Calculations on electrons in the conduction band of orthorhombic InGaS<sub>3</sub> (space group Cmc2<sub>1</sub>, no. 36) with HSE06 with spin–orbit coupling yield an absolute Seebeck coefficient S(T = 600 K) at doping level N = 1e+18 cm⁻³ of -406 uV/K, an absolute Seebeck coefficient S(T = 600 K) at doping level N = 1e+19 cm⁻³ of -216 uV/K and an absolute Seebeck coefficient S(T = 600 K) at doping level N = 1e+20 cm⁻³ of -85 uV/K.
Calculations on electrons in Er2Mo2C3 (space group C2/m) with r2SCAN with spin–orbit coupling (remark: The undoped crystal's own electrons and holes change the coefficient by 10 μV/K or more up to 10²⁰ per cm³ at 300 K, up to 10²¹ at 600 K and up to 10²¹ at 900 K, and the second set's often at heavier doping and lower temperature too. Those values hang on the overlap, and on giving electrons and holes the same relaxation time. r2SCAN can close a real gap) yield an absolute Seebeck coefficient S(T = 600 K) at doping level N = 1e+18 cm⁻³ of -15 uV/K, an absolute Seebeck coefficient S(T = 600 K) at doping level N = 1e+19 cm⁻³ of -15 uV/K, an absolute Seebeck coefficient S(T = 600 K) at doping level N = 1e+20 cm⁻³ of -15 uV/K and an absolute Seebeck coefficient S(T = 600 K) at doping level N = 1e+21 cm⁻³ of -18 uV/K.
With HSE06 with spin–orbit coupling, we obtain for hole transport in triclinic CaSn<sub>2</sub>F<sub>6</sub> (space group P-1, no. 2) an absolute Seebeck coefficient S(T = 600 K) at doping level N = 1e+18 cm⁻³ of 720 uV/K, an absolute Seebeck coefficient S(T = 600 K) at doping level N = 1e+19 cm⁻³ of 522 uV/K, an absolute Seebeck coefficient S(T = 600 K) at doping level N = 1e+20 cm⁻³ of 324 uV/K and an absolute Seebeck coefficient S(T = 600 K) at doping level N = 1e+21 cm⁻³ of 129 uV/K.
Calculations on electrons in the conduction band of monoclinic ordered Bi<sub>2</sub>Te<sub>2.5</sub>S<sub>0.5</sub> (space group Cm, no. 8) with HSE06 with spin–orbit coupling yield an absolute Seebeck coefficient S(T = 600 K) at doping level N = 1e+18 cm⁻³ of -21 uV/K, an absolute Seebeck coefficient S(T = 600 K) at doping level N = 1e+19 cm⁻³ of -71 uV/K and an absolute Seebeck coefficient S(T = 600 K) at doping level N = 1e+20 cm⁻³ of -78 uV/K.
With HSE06 with spin–orbit coupling, we obtain for hole transport in monoclinic CaBiCuS<sub>3</sub> (space group P2<sub>1</sub>/m, no. 11) an absolute Seebeck coefficient S(T = 600 K) at doping level N = 1e+18 cm⁻³ of 674 uV/K, an absolute Seebeck coefficient S(T = 600 K) at doping level N = 1e+19 cm⁻³ of 475 uV/K, an absolute Seebeck coefficient S(T = 600 K) at doping level N = 1e+20 cm⁻³ of 274 uV/K and an absolute Seebeck coefficient S(T = 600 K) at doping level N = 1e+21 cm⁻³ of 62 uV/K.
Calculations on hole transport in monoclinic MgPSeS<sub>2</sub> (space group C2/m, no. 12) with r2SCAN with spin–orbit coupling yield an absolute Seebeck coefficient S(T = 600 K) at doping level N = 1e+18 cm⁻³ of 695 uV/K, an absolute Seebeck coefficient S(T = 600 K) at doping level N = 1e+19 cm⁻³ of 497 uV/K, an absolute Seebeck coefficient S(T = 600 K) at doping level N = 1e+20 cm⁻³ of 301 uV/K and an absolute Seebeck coefficient S(T = 600 K) at doping level N = 1e+21 cm⁻³ of 121 uV/K.
Calculations on hole transport in rhombohedral Ag<sub>3</sub>VSe<sub>3</sub>S (space group R3m, no. 160) with r2SCAN with spin–orbit coupling (remark: The undoped crystal's own electrons and holes change the coefficient by 10 μV/K or more up to 10¹⁸ per cm³ at 600 K and up to 10¹⁹ at 900 K, and the second set's often at heavier doping and lower temperature too. Those values hang on the gap, and on giving electrons and holes the same relaxation time. r2SCAN usually makes a gap too narrow. HSE06 gives these bands a gap of 1.53 eV) yield an absolute Seebeck coefficient S(T = 600 K) at doping level N = 1e+18 cm⁻³ of 626 uV/K, an absolute Seebeck coefficient S(T = 600 K) at doping level N = 1e+19 cm⁻³ of 460 uV/K, an absolute Seebeck coefficient S(T = 600 K) at doping level N = 1e+20 cm⁻³ of 274 uV/K and an absolute Seebeck coefficient S(T = 600 K) at doping level N = 1e+21 cm⁻³ of 113 uV/K.
Calculations on electrons in the conduction band of orthorhombic ZrPdGe (space group Pnma, no. 62) with r2SCAN with spin–orbit coupling (remark: The undoped crystal's own electrons and holes change the coefficient by 10 μV/K or more up to 10²⁰ per cm³ at 300 K, up to 10²¹ at 600 K and up to 10²¹ at 900 K, and the second set's often at heavier doping and lower temperature too. Those values hang on the overlap, and on giving electrons and holes the same relaxation time. HSE06 gives these bands no gap) yield an absolute Seebeck coefficient S(T = 600 K) at doping level N = 1e+18 cm⁻³ of -21 uV/K, an absolute Seebeck coefficient S(T = 600 K) at doping level N = 1e+19 cm⁻³ of -23 uV/K, an absolute Seebeck coefficient S(T = 600 K) at doping level N = 1e+20 cm⁻³ of -37 uV/K and an absolute Seebeck coefficient S(T = 600 K) at doping level N = 1e+21 cm⁻³ of -74 uV/K.
Calculations on hole transport in rhombohedral La<sub>2</sub>GeI<sub>2</sub> (space group R-3m, no. 166) with HSE06 with spin–orbit coupling yield an absolute Seebeck coefficient S(T = 600 K) at doping level N = 1e+18 cm⁻³ of 160 uV/K, an absolute Seebeck coefficient S(T = 600 K) at doping level N = 1e+19 cm⁻³ of 515 uV/K, an absolute Seebeck coefficient S(T = 600 K) at doping level N = 1e+20 cm⁻³ of 340 uV/K and an absolute Seebeck coefficient S(T = 600 K) at doping level N = 1e+21 cm⁻³ of 174 uV/K.
With r2SCAN with spin–orbit coupling, we obtain for electrons in the conduction band of orthorhombic Rb<sub>2</sub>Zn<sub>3</sub>S<sub>4</sub> (space group Ibam, no. 72) an absolute Seebeck coefficient S(T = 600 K) at doping level N = 1e+18 cm⁻³ of -418 uV/K, an absolute Seebeck coefficient S(T = 600 K) at doping level N = 1e+19 cm⁻³ of -226 uV/K and an absolute Seebeck coefficient S(T = 600 K) at doping level N = 1e+20 cm⁻³ of -78 uV/K.
Calculations on electrons in CuSCN (space group P63mc) with HSE06 with spin–orbit coupling yield an absolute Seebeck coefficient S(T = 600 K) at doping level N = 1e+18 cm⁻³ of -717 uV/K, an absolute Seebeck coefficient S(T = 600 K) at doping level N = 1e+19 cm⁻³ of -519 uV/K, an absolute Seebeck coefficient S(T = 600 K) at doping level N = 1e+20 cm⁻³ of -322 uV/K and an absolute Seebeck coefficient S(T = 600 K) at doping level N = 1e+21 cm⁻³ of -136 uV/K.
With r2SCAN with spin–orbit coupling, we obtain for hole transport in triclinic Bi<sub>4</sub>Ta<sub>2</sub>O<sub>11</sub> (space group P-1, no. 2) (remark: The holes are so heavy that they may hop rather than move in bands, which the calculation assumes) an absolute Seebeck coefficient S(T = 600 K) at doping level N = 1e+18 cm⁻³ of 758 uV/K, an absolute Seebeck coefficient S(T = 600 K) at doping level N = 1e+19 cm⁻³ of 559 uV/K, an absolute Seebeck coefficient S(T = 600 K) at doping level N = 1e+20 cm⁻³ of 361 uV/K and an absolute Seebeck coefficient S(T = 600 K) at doping level N = 1e+21 cm⁻³ of 161 uV/K.
With r2SCAN with spin–orbit coupling, we obtain for electrons in the conduction band of antifluorite Rb<sub>2</sub>O an absolute Seebeck coefficient S(T = 600 K) at doping level N = 1e+18 cm⁻³ of -455 uV/K, an absolute Seebeck coefficient S(T = 600 K) at doping level N = 1e+19 cm⁻³ of -261 uV/K and an absolute Seebeck coefficient S(T = 600 K) at doping level N = 1e+20 cm⁻³ of -98 uV/K.
Calculations on hole transport in rhombohedral Ba<sub>2</sub>LuBiO<sub>6</sub> (space group R-3, no. 148) with r2SCAN with spin–orbit coupling yield an absolute Seebeck coefficient S(T = 600 K) at doping level N = 1e+18 cm⁻³ of 809 uV/K, an absolute Seebeck coefficient S(T = 600 K) at doping level N = 1e+19 cm⁻³ of 611 uV/K, an absolute Seebeck coefficient S(T = 600 K) at doping level N = 1e+20 cm⁻³ of 412 uV/K and an absolute Seebeck coefficient S(T = 600 K) at doping level N = 1e+21 cm⁻³ of 216 uV/K.
With r2SCAN with spin–orbit coupling, we obtain for electrons in the conduction band of TlSe-type In<sub>0.5</sub>Ga<sub>0.5</sub>Te (remark: The undoped crystal's own electrons and holes change the coefficient by 10 μV/K or more up to 10²⁰ per cm³ at 300 K, up to 10²⁰ at 600 K and up to 10²⁰ at 900 K, and the second set's often at heavier doping and lower temperature too. Those values hang on the overlap, and on giving electrons and holes the same relaxation time. r2SCAN can close a real gap. HSE06 gives these bands a gap of 0.05 eV) an absolute Seebeck coefficient S(T = 600 K) at doping level N = 1e+18 cm⁻³ of -26 uV/K, an absolute Seebeck coefficient S(T = 600 K) at doping level N = 1e+19 cm⁻³ of -35 uV/K, an absolute Seebeck coefficient S(T = 600 K) at doping level N = 1e+20 cm⁻³ of -100 uV/K and an absolute Seebeck coefficient S(T = 600 K) at doping level N = 1e+21 cm⁻³ of -47 uV/K.
Calculations on hole transport in orthorhombic LiZnPO<sub>4</sub> (space group Pna2<sub>1</sub>, no. 33) with HSE06 with spin–orbit coupling yield an absolute Seebeck coefficient S(T = 600 K) at doping level N = 1e+18 cm⁻³ of 799 uV/K, an absolute Seebeck coefficient S(T = 600 K) at doping level N = 1e+19 cm⁻³ of 601 uV/K, an absolute Seebeck coefficient S(T = 600 K) at doping level N = 1e+20 cm⁻³ of 403 uV/K and an absolute Seebeck coefficient S(T = 600 K) at doping level N = 1e+21 cm⁻³ of 206 uV/K.